DFT results

Within DFT-r2SCAN, Pt2AuZn4 [Cmmm] is found to have an energy above the convex hull of 13 meV atom⁻¹, a crystal binding energy relative to isolated atoms of 3.41 eV per atom, an electronic density of states at the Fermi level N(EF) of 0.25 per eV per atom, a band-structure Sommerfeld coefficient γ_band of 4.13 mJ/(mol K²), a mass per unit volume of 12.72 g cm⁻³ and a ΔEf with SOC of -0.439 eV per atom.

CSi₁₁ [Pmm2] was studied in DFT-r2SCAN, where its lowest ω_opt(Γ) (< 0 if imaginary) equals 116.7 1/cm, its coefficient of linear expansion at 300 K averaged over the three principal axes equals 2.994 ×10⁻⁶ K⁻¹, its Grüneisen parameter at 300 K equals 0.540, its heat capacity Cp at 300 K equals 229.9 J/(mol K) and its entropy S at T = 298.15 K equals 212.2 J/(mol K).

Within r2SCAN+rVV10, amorphous Ge16Sb10As6S68 (remark: a learned potential made the glass) is found to have a vibrational contribution to the entropy at 300 K of 3.94 k_B per atom and a zero point energy EZP of 39.8 meV atom⁻¹.

Within PBEsol+DMFT, MoRh₂Zn [I4/mmm] (at the lattice parameters of TaRh₂Zn) is found to have a linear specific heat coefficient γ of 12.356 mJ/(mol K²).